Simulation summary

Compound	Space group	Functional	Isotropic average of the lattice thermal conductivity tensor at 300 K [W/mK]	κ_lat ⊥ c at 300 K [W/mK]	Average lattice thermal conductivity of the isotopically pure crystal at 300 K [W/mK]
In3AlP4	R3m	PET-OMAD-S (machine-learned potential)	28.15	32.52	28.26